DFT results

* pseudowollastonite-type strontium metasilicate: r²SCAN electron effective mass along a direction 4° from [100] 0.47 mₑ, m$_{e}$*[010] 0.47 mₑ, electron effective mass in a direction tilted 4 degrees from the perpendicular to the ab plane 0.50 mₑ
* BiScTe3 (R3m), Bi on Te's site, site 3a at 0 0 0.39, in the growth that favours it most: r2SCAN+rVV10 with HSE06 band edges charge-state 0 formation energy (E$_{F}$ at the VB maximum) 0.25 eV, charge-state -1 formation energy (E$_{F}$ at the VB maximum) 0.26 eV
* Ca2CuZn2P3 (P63/mmc), holes: HSE06+SOC Seebeck coefficient (1e+18 cm⁻³ doping, 300 K) 441 μV/K, Seebeck coefficient (1e+19 cm⁻³ doping, 300 K) 252 μV/K, Seebeck coefficient (1e+20 cm⁻³ doping, 300 K) 101 μV/K
* Mg$_{2}$Rh$_{5}$CuSi$_{2}$ (#127): r²SCAN nearest-neighbour Rh–Si distance 2.30 Å, nearest-neighbour Rh–Cu distance 2.58 Å, nearest-neighbour Mg–Si distance 2.66 Å
* Cu$_{2}$MnCr$_{3}$Se$_{8}$ (#166): r²SCAN magnetic moment per atom 0.80 μB/atom
* CaRu3O12 (R3c): r²SCAN mass density 2.98 g/cm³
* Ag3Cu3Ta2Te8 (R3m), temperature: 600, bands: hse06, carriers: electrons, doping: 19: phonons at Γ and the response to a field (r2SCAN) static relative permittivity supplied to AMSET 7.9, ħω_po 14 meV
* lithium hexafluoroplatinate(IV) (#136): r²SCAN average phonon frequency of the Li atoms 341 cm^-1, average phonon frequency of the Pt atoms 195 cm^-1, average phonon frequency of the F atoms 334 cm^-1
* Fm-3m CaSe(100) on P-3m1 SrZn2P2(0001): r2SCAN+rVV10 work of separation 0.566 J m⁻², shortest nearest-neighbor distance across the interface 2.67 Å, dipole potential step across the interface -0.927 eV
* Mg3Au4 (R-3): r²SCAN reflectance at a wavelength of 450 nm 81 %, reflectance at a wavelength of 550 nm 83 %, reflectance at a wavelength of 633 nm 82 %, reflectance at a wavelength of 650 nm 81 %
* Fe$_{4}$GaAl$_{3}$ (#47): r²SCAN average QTAIM charge of Fe -0.65 e, average QTAIM charge of Ga -0.70 e, average QTAIM charge of Al 1.10 e
* Tb2Pt7In16 (Cmmm): r²SCAN 5p-projected electron count per In site in the occupied bands 2.0, In 5p-band center vs. E$_{F}$ (occupied states) -3.51 eV